We ran r²SCAN+rVV10 on Pm-3m ErMg(111) on P21/c La2SiO5(010) (remark: this method failed a lab check: work of separation) and found that its work of separation W_sep is 1.63 J/m^2.
We ran r²SCAN+rVV10 on I4/mcm CoSn2(100) on Fm-3m CoSi2(111) and found that its work of separation W_sep is 1.84 J/m^2, its shortest nearest-neighbor distance across the interface is 2.38 Å and its contact potential across the interface is -0.85 eV.
We ran r²SCAN+rVV10 on a hexagonal chromium aluminum carbide (0001)/cubic magnesium oxide (100) junction (remark: this method failed a lab check: work of separation) and found that its work of separation W_sep is 1.14 J/m^2.
When a cubic palladium (111)/rhombohedral indium monoselenide (0001) junction is calculated with r²SCAN+rVV10 (remark: this method failed a lab check: work of separation), the work of separation W_sep is 1.09 J/m^2.
When an orthorhombic molybdenum trioxide (100)/tetragonal gold(I) iodide (001) junction is calculated with r²SCAN+rVV10, the work of separation W_sep is 0.216 J/m^2, the shortest nearest-neighbor distance across the interface is 3.07 Å and the interfacial dipole is 1.83 eV.
We ran r²SCAN+rVV10 on P-3m1 BaMg2Sb2(10-11) on Cmc21 Si2N2O(010) and found that its work of separation W_sep is 1.68 J/m^2, its shortest nearest-neighbor distance across the interface is 2.03 Å and its interfacial dipole is -1.35 eV.
We ran r²SCAN+rVV10 on a rhombohedral trinickel diselenide (101̄1)/monoclinic arsenic triselenide (010) junction (remark: this method failed a lab check: work of separation) and found that its work of separation W_sep is 0.54 J/m^2.
We ran r²SCAN+rVV10 on P63mc ZnO(0001)A on R-3m RbLuO2(0001) and found that its work of separation W_sep is 0.67 J/m^2 and its shortest nearest-neighbor distance across the interface is 2.86 Å.